Si3N in Cmmm by optPBE-vdW => unit cell volume (16 atoms) 534.9 Å³
GdPd3 in Pm-3m by rev-vdW-DF2 => cell volume (4 atoms) 69.56 Å³, volume per atom 17.39 Å³
monoclinic BaBiO3 in C2/m by r2SCAN => unit cell volume (Z = 4) 331.4 Å³, volume per atom 16.57 Å³
LaLuAl2O6 in P-3m1 by MACE-MPA-0 (machine-learned potential) => unit-cell volume 124.8 Å³, number of atoms in the cell 10
RbYbBr3 in Pm-3m by HSE06 => unit cell volume (5 atoms) 181.3 Å³
Np2SrNa3S6 in C2/m by r2SCAN => unit cell volume (Z = 2) 582.2 Å³
ZrAs2 in Pnma by PBE => unit cell volume 232.6 Å³, number of formula units Z 4
Ti2HfSr3O9 in P-3m1 by r2SCAN => unit cell volume (Z = 1) 188.7 Å³, volume per atom 12.58 Å³
C16 NiZr2 in I4/mcm by PBEsol => cell volume V (12 atoms) 212.4 Å³
Au2Pt4CdMg5 in I4/mmm by r2SCAN => unit cell volume 393.5 Å³, number of formula units Z 2, volume per atom 16.40 Å³
C2H6Hg in P21/c by PBEsol+D3(BJ) => cell volume (18 atoms) 172.7 Å³
Au2PdF5 in C2/m by PBEsol => cell volume V 257.2 Å³, number of atoms in the cell 16, volume per atom 16.08 Å³
hexagonal CsMgCl3 in P63/mmc by PET-OMat-S (machine-learned potential) => cell volume V (Z = 2) 301.5 Å³
FeWCl6 in Pmma by r²SCAN+U+rVV10 => cell volume 393.6 Å³, number of atoms in the cell 16, volume per atom 24.60 Å³
MnSe in P63/mmc by PBEsol => unit cell volume 70.88 Å³, number of atoms in the cell 4, volume per atom 17.72 Å³
SnSb2Te4 in R-3m by LDA => cell volume V (hexagonal axes) 654.9 Å³, number of atoms in the cell 21, volume per atom 31.18 Å³